| Formula | Space group | Theory | Result |
|---|---|---|---|
| Li2Sr5Ca10Si4S18 | R-3m | r²SCAN+rVV10 with independent particles and HSE06's gap, at long wavelengths | zero-frequency birefringence at the independent-particle level 0.036 |
| Ti2O3 (titanium oxide) | C2/c | r²SCAN+U with independent particles and r²SCAN+U's gap, at long wavelengths | zero-frequency birefringence at the independent-particle level 0.108; index of refraction n(λ → ∞) at the independent-particle level 2.62 |
| Cs2LiNbSe4 (cesium lithium niobium selenide) | Fddd | r²SCAN+rVV10 with independent particles and HSE06's gap, at long wavelengths | zero-frequency birefringence at the independent-particle level 0.067; index of refraction n(λ → ∞) at the independent-particle level 2.16 |